{"formula": "R3̄m RbTbSe₂ (101̄4) on top of F4̄3m InSb (110)", "xc": "r2SCAN+rVV10", "separation work [J/m^2]": 0.380, "shortest film–substrate distance [Å]": 2.80, "potential step due to the interface dipole [eV]": -0.859}
{"formula": "P2/c ScNbO4(010) on P42/mnm RuIn3(001)", "xc": "r2SCAN+rVV10", "separation work [J/m^2]": 0.69, "shortest film–substrate distance [Å]": 2.28, "potential step due to the interface dipole [eV]": -0.41}
{"formula": "I4/mmm Ba₂SnO₄ (001) on top of Pm3̄m RbMnF₃ (100)", "xc": "r2SCAN+rVV10", "separation work [J/m^2]": 1.87, "shortest film–substrate distance [Å]": 1.98, "potential step due to the interface dipole [eV]": -1.45}
{"formula": "Pm3̄m LaAlO₃ (110) on top of Pca2₁ Bi₂MoO₆ (120)", "xc": "r2SCAN+rVV10", "separation work [J/m^2]": 1.25, "shortest film–substrate distance [Å]": 1.87, "potential step due to the interface dipole [eV]": -0.56}